Simulation summary

| Formula | Space group | Theory | Result |
|---|---|---|---|
| Ta6NbFe5 | Immm | DFT-r2SCAN | magnetic moment 0.37 μB per atom |
| Mg₃HgS₂Te₂ | P3m1, no. 156 | MACE-MPA-0 (machine-learned potential) | formation energy -0.88 eV per atom |